First-principles data

| crystal | space group | system | theory | result |
|---|---|---|---|---|
| Mg2TaPd9 | P4/mmm | - | DFT (r2SCAN) | computed band-gap energy (incl. SOC) 0.00 eV |
| Rh3Cu2Sb | P-3m1 | - | DFT (r2SCAN) | computed band-gap energy (incl. SOC) 0.00 eV |
| As1 Ir1 La4 Te2 | P2/m | - | r2SCAN+rVV10 | computed band-gap energy (incl. SOC) 0.00 eV |
| Rb4ScSbCl12 | P4/mmm | - | hybrid DFT (HSE06) | computed band-gap energy (incl. SOC) 2.16 eV |
| Hf1 Pd6 V1 | P63/mmc | - | DFT (r2SCAN) | computed band-gap energy (incl. SOC) 0.00 eV |
| SrSbF | P21/m | - | hybrid DFT (HSE06) | computed band-gap energy (incl. SOC) 0.00 eV |
| Ce1 Cs1 I8 Rb2 | P2/m | - | r2SCAN+rVV10 | computed band-gap energy (incl. SOC) 0.00 eV |
| Ba0.762Pb0.238TiO3 | P4mm | random alloy | hybrid DFT (HSE06) | computed band-gap energy (incl. SOC) 3.51 eV; computed Eg (direct) 4.11 eV; computed bowing parameter b of the energy gap -0.22 eV |
| Sc3Pt2Ga4 | C2/m | - | DFT (r2SCAN) | computed band-gap energy (incl. SOC) 0.00 eV |
| K3 Na1 S6 U2 | C2/m | - | r2SCAN+rVV10 | computed band-gap energy (incl. SOC) 0.12 eV |
| Ni1 Sb1 Sr1 | P63/mmc | - | r2SCAN+rVV10 | computed band-gap energy (incl. SOC) 0.00 eV |
| ZnGeAs1.25P0.75 | I-42d | random mixed crystal | hybrid DFT (HSE06) | computed band-gap energy (incl. SOC) 1.44 eV |